Computed values

We ran DFT-r2SCAN on Fe2Ta2Y (I4/mmm) (remark: metallic, and in good metals electrons carry most of the heat) and found that its bulk-to-shear modulus ratio is 2.31, its speed of longitudinal sound waves is 4.31 km s⁻¹, its S-wave velocity VS is 2.26 km s⁻¹, its vm is 2.53 km s⁻¹, its θD is 288 K and its minimal lattice thermal conductivity (k_min) is 0.72 W/(m K).